Task: estimate the r2SCAN result for AgAuHfMg (space group F-43m).
Answer: formation energy relative to the convex hull 47 meV atom⁻¹, cohesive energy per atom 3.94 eV atom⁻¹, total density of states (TDOS) at EF 0.43 per eV per atom, γ_band 4.04 mJ/(mol K²), density 11.46 g/cc and formation energy per atom including spin-orbit coupling -0.370 eV atom⁻¹

Q: What does PBEsol+DMFT give for Fe2GeLa (space group P6_3/mmc)?
A: The electronic specific-heat coefficient γ is 86.20 mJ/(mol K²).

Task: estimate the r2SCAN result for CaLaPdSn2 (space group C2/m).
Answer: formation energy relative to the convex hull 0.0 meV atom⁻¹, cohesive energy per atom 4.23 eV atom⁻¹, total density of states (TDOS) at EF 0.43 per eV per atom, γ_band 5.10 mJ/(mol K²), density 6.46 g/cc and formation energy per atom including spin-orbit coupling -0.903 eV atom⁻¹

Task: estimate the r2SCAN result for Ga3Ge2PtSc3 (space group P-62m).
Answer: formation energy relative to the convex hull 0.0 meV atom⁻¹, cohesive energy per atom 4.62 eV atom⁻¹, total density of states (TDOS) at EF 0.51 per eV per atom, γ_band 10.80 mJ/(mol K²), density 7.24 g/cc and formation energy per atom including spin-orbit coupling -0.834 eV atom⁻¹

Q: What does r2SCAN give for Fe7N2Sn (space group P4/mmm)?
A: The formation energy relative to the convex hull is 94 meV atom⁻¹, the cohesive energy per atom is 4.53 eV atom⁻¹, the total density of states (TDOS) at EF is 0.46 per eV per atom, the γ_band is 10.8 mJ/(mol K²), the density is 7.74 g/cc and the formation energy per atom including spin-orbit coupling is 0.017 eV atom⁻¹.

Q: What does r2SCAN give for Ga2Te5 (space group I4/m)?
A: The lowest optical phonon frequency at Γ (imaginary shown as negative) is 64.51 cm-1, the average linear CTE at 300 K is 13.06 ×10⁻⁶ K⁻¹, the basal-plane linear expansion coefficient α⊥ at 300 K is 15.52 ×10⁻⁶ K⁻¹, the CTE ∥ c at 300 K is 8.146 ×10⁻⁶ K⁻¹, the Grüneisen parameter at 300 K is 0.573 and the constant-pressure heat capacity at 300 K is 170.31 J/(mol K).

When ZnO (P63mc) is measured, the standard entropy is 10.4 cal/(mol K) (298 K, heat capacity integration).
Q: What does r2SCAN, harmonic give for ZnO (space group F-43m)?
A: The ω_upper/ω_lower of the lowest phonon gap (r2SCAN, 1 if none) is 1.47, the phonon zero-point energy computed with the r2SCAN functional is 59.3 meV atom⁻¹ and the harmonic vibrational entropy at 298 K from r2SCAN is 44.2 J/(mol K).

Task: estimate the r2SCAN result for F6PdSr2 (space group Cmce).
Answer: heat capacity at 50 K and constant volume 44.1 J/(mol K), heat capacity at 100 K and constant volume 108.9 J/(mol K), heat capacity at 200 K and constant volume 173.7 J/(mol K), heat capacity at 298 K and constant volume 198.0 J/(mol K), heat capacity at 600 K and constant volume 216.9 J/(mol K) and heat capacity at 1000 K and constant volume 221.4 J/(mol K)

Task: estimate the r2SCAN result for B2Fe4Sc (space group Cmmm).
Answer: formation energy relative to the convex hull 99 meV atom⁻¹, cohesive energy per atom 5.30 eV atom⁻¹, total density of states (TDOS) at EF 0.50 per eV per atom, γ_band 8.19 mJ/(mol K²) and density 6.37 g/cc

Task: estimate the PBEsol+DMFT result for CoIn5Y (space group P4/mmm).
Answer: electronic specific-heat coefficient γ 6.531 mJ/(mol K²)

Q: What does r2SCAN give for thiospinel CuIr2S4?
A: The entropy of lattice vibrations at 50 K is 16.8 J/(mol K), the entropy of lattice vibrations at 100 K is 56.0 J/(mol K), the entropy of lattice vibrations at 200 K is 132.3 J/(mol K), the entropy of lattice vibrations at 298 K is 191.1 J/(mol K), the entropy of lattice vibrations at 600 K is 305.2 J/(mol K) and the entropy of lattice vibrations at 1000 K is 392.7 J/(mol K).

Task: estimate the r2SCAN result for Al2GaZn2 (space group C2/m).
Answer: formation energy relative to the convex hull 105 meV atom⁻¹, cohesive energy per atom 2.49 eV atom⁻¹, total density of states (TDOS) at EF 0.35 per eV per atom, γ_band 4.20 mJ/(mol K²) and density 5.18 g/cc